Calculated properties

Crystal & Space group & System & Theory & Remark & Result \\
\hline
La5PtCu2 & I4/mcm, #140 & - & r2SCAN & - & mean Bader charge (La) 0.96 e; mean Bader charge (Pt) -2.28 e; mean Bader charge (Cu) -1.26 e \\
Dy3Ir3Ga8 & Immm, #71 & - & r2SCAN & - & colour CIELAB (L*) 76; colour CIELAB (a*) -1; colour CIELAB (b*) 2; colour CIELAB (C*) 2 \\
Nb2Co3Pt2 & C2/m, #12 & - & r2SCAN & - & magnetisation 0.33 T; spin polarisation at Fermi level -20 % \\
CaBiO2F & P21/m & (100) surface, ending in F over CaBi & r2SCAN & - & outer atoms move out from slab middle (F) -0.33 Å \\
3R-tungsten diselenide & R3m, #160 & n-type conduction & r2SCAN + SOC & The undoped crystal's own electrons and holes change the coefficient by 10 μV/K or more up to 10¹⁸ per cm³ at 900 K, and the second set's often at heavier doping and lower temperature too. Those values hang on the gap, and on giving electrons and holes the same relaxation time. r2SCAN usually makes a gap too narrow. HSE06 gives these bands a gap of 1.36 eV & highest power factor over relaxation time (with a coefficient of at least 100 microvolt per K, 300 K) 9.1 ×10¹⁰ W/(m K² s) \\
La3Mg4Lu & P4/mmm, #123 & - & r2SCAN & - & density of states within about 0.2 eV of the Fermi level 1.057 states/eV per atom \\
Zr2Ag & C2/m, #12 & - & r2SCAN & - & plasma frequency 3.07 eV; rms Fermi velocity 3.14 ×10⁵ m/s; resistivity times mean free path 17.5 ×10⁻¹⁶ Ω m²; lowest plasma frequency 2.61 eV; highest plasma frequency 3.33 eV; resistivity times mean free path along best axis 15.1 ×10⁻¹⁶ Ω m² \\
CuC4N2H4Cl2 & C2/m, #12 & - & r2SCAN+rVV10 shifted to the HSE06 gap & - & refractive index at long wavelengths 1.89; electronic permittivity 3.59; refractive index at 589 nm 1.95; birefringence at long wavelengths 0.226; birefringence at 589 nm 0.254; Abbe number 19 \\